Task: estimate the HSE06 result for tetragonal BaPr2MnS5 (001) [I4/mcm] (outermost layer a half layer of S, subsurface Pr2S, from the bulk band edges) (remark: 4f levels left out).
Answer: surface ionization potential 6.6 eV

Task: estimate the r²SCAN result for monoclinic YPtAl3 [P2_1/m].
Answer: volume per atom 19 Å3/atom

Q: What does r²SCAN give for Ca2FeO3 [Immm] (remark: doubtful)?
A: The lowest ω_opt(Γ) (< 0 if imaginary) is 130.7 1/cm.

Task: estimate the r²SCAN result for the (100) surface of BaMg2F6 [P4/mmm] (ending in Mg2F4 over BaF2 and, on the other side, ending in BaF2 over Mg2F4).
Answer: average surface energy of the two slab faces 0.55 J/m^2, energy of filled surface states above the top of the valence band 0.20 eV and average tensile surface stress (τ_11 + τ_22)/2 1.1 N/m

Q: What does HSE06 give for hexagonal CaAl2P2 [P6_3/mmc]?
A: The calculated band-gap energy is 0.8 eV.

Task: estimate the r2SCAN+rVV10 result for C5H5Cs [Pnma].
Answer: mean Bader atomic volume of cesium 36.6 Å³, mean Bader atomic volume of carbon 12.2 Å³ and mean Bader atomic volume of hydrogen 7.2 Å³

Q: What does PBE0 give for monoclinic InGaAl2N4 [C2/m] (at 12 GPa)?
A: The lowest ω_opt(Γ) (< 0 if imaginary) is 164.5 1/cm.

Q: What does r2SCAN shifted to the HSE06 gap give for YPO4 [Cmcm]?
A: The photon energy hν at the 1 per micron onset of direct absorption is 7.96 eV, the calculated absorption threshold measured from the band-gap energy is 0.26 eV, the photon energy hν at the 10 per micron onset of direct absorption is 8.00 eV, the α at 589 nm (direct transitions only) is 0.00 per μm and the limiting efficiency of a 0.5-micrometre-thick solar cell based on the direct absorption spectrum is 0.0 %.

Task: estimate the r2SCAN+rVV10 result for C13H10Br2FNO [P-1].
Answer: elastic stiffness C44 2.4 GPa, elastic stiffness C55 2.9 GPa, elastic stiffness C66 5.8 GPa, elastic stiffness C14 0.1 GPa, elastic stiffness C15 0.9 GPa and elastic stiffness C16 -0.5 GPa

Task: estimate the HSE06+D3(BJ) result for rhombohedral Cu2MoBr6 [R-3].
Answer: Voigt–Reuss–Hill shear modulus 10.75 GPa, Hill-averaged Young's modulus 28.26 GPa, C11 53.89 GPa, C12 27.89 GPa, C13 9.51 GPa and C33 36.93 GPa

Experimentally, Sr2PrSbO6 (tetragonal) has a density of 6.02 g/cm³.
Q: What does r²SCAN give for monoclinic Sr2PrSbO6 [P2_1/c] (remark: 4f levels left out)?
A: The ΔE_hull is 0.0 meV/atom, the ρ is 5.93 g/cc and the formation energy E_f calculated with spin–orbit coupling (SOC) is -2.815 eV per atom.

Task: estimate the r2SCAN + spin-orbit coupling result for orthorhombic Y2CuInS4 [Cmcm] (remark: The undoped crystal's own electrons and holes change the coefficient by 10 μV/K or more up to 10¹⁸ per cm³ at 900 K, and the second set's often at heavier doping and lower temperature too. Those values hang on the gap, and on giving electrons and holes the same relaxation time. r2SCAN usually makes a gap too narrow. HSE06 gives these bands a gap of 1.35 eV).
Answer: Seebeck coefficient at zero doping and 600 K with 1/τ(E) ∝ DOS(E) 62 uV/K and Seebeck coefficient at zero doping and 900 K with 1/τ(E) ∝ DOS(E) -53 uV/K

Q: What does HSE06 give for trigonal NaMo(SO4)2 [P-3]?
A: The calculated min. direct gap is 4.78 eV.

Task: estimate the r²SCAN result for rhombohedral Y4Ag3Ga [R-3m].
Answer: interband contribution to ε_2 at 0.5 eV 52, interband contribution to ε_2 at 0.75 eV 29, interband contribution to ε_2 at 1 eV 18, interband contribution to ε_2 at 1.25 eV 14, interband contribution to ε_2 at 1.5 eV 13 and interband contribution to ε_2 at 2 eV 11

Task: estimate the SevenNet-l3i5+D3(BJ) (machine-learned potential) result for rhombohedral Y2ScTiO6 [R-3] (remark: without LO-TO splitting).
Answer: highest Γ-point phonon frequency 602 1/cm

Task: estimate the r2SCAN with HSE06 band edges result for Ge on B's site in Mg3(BO3)2 [Pnnm].
Answer: free-to-bound emission linewidth at 300 K (hole capture in charge state -1) 0.96 eV

Q: What does r2SCAN+U give for monoclinic Ca2MnIrO6 [C2/m]?
A: The mean Bader atomic volume of calcium is 11.3 Å³, the mean Bader atomic volume of manganese is 7.0 Å³, the mean Bader atomic volume of iridium is 11.5 Å³ and the mean Bader atomic volume of oxygen is 11.7 Å³.

Q: What does r2SCAN with HSE06 band edges give for the S self-interstitial (S_i) in orthorhombic AgTaS3 [Cmcm] (in the growth that favours it most) (remark: further charges may be stable)?
A: The formation energy at the VBM for charge state 0 is 1.59 eV.

Task: estimate the r2SCAN+rVV10 result for a film of ZnSiAs2(100) on ZnGeP2(100), coincidence cell 3.
Answer: shortest interatomic distance across the interface 2.26 Å

Task: estimate the r2SCAN+U result for BaMnO2Br [Cmcm] (at 600 K).
Answer: median group velocity of heat-carrying phonons along the direction of highest thermal conductivity 3.0 km/s and median lifetime of heat-carrying phonons along the direction of highest thermal conductivity 0.90 ps

Q: What does HSE06 with spin-orbit coupling give for orthorhombic Cu2MgSiTe4 [Pmn2_1]?
A: The calculated band-gap energy is 0.8 eV.

Q: What does r²SCAN give for tetragonal Mg5In4Ga [P4/mmm]?
A: The color coordinate L* is 92, the CIELAB a* is -3, the b* coordinate in CIELAB colour space is 0.00 and the chroma in the CIE L*a*b* colour space is 3.

Task: estimate the r²SCAN result for Sc2SeO6 [P321].
Answer: rms thermal displacement of Sc atoms parallel to c at 298 K 0.067 Å, square root of the mean-square displacement (MSD) of Sc along an axis normal to c at 298 K 0.068 Å, rms thermal displacement of Se atoms parallel to c at 298 K 0.059 Å, square root of the mean-square displacement (MSD) of Se along an axis normal to c at 298 K 0.056 Å, rms thermal displacement of O atoms parallel to c at 298 K 0.080 Å and square root of the mean-square displacement (MSD) of O along an axis normal to c at 298 K 0.078 Å

Q: What does r²SCAN give for monoclinic Pd6PtCu5 [P2/m]?
A: The small-sphere absorption in water over the 400–700 nm range is 19 μm²/μm³ and the small-sphere absorption in water over the 700–1350 nm range is 3.7 μm²/μm³.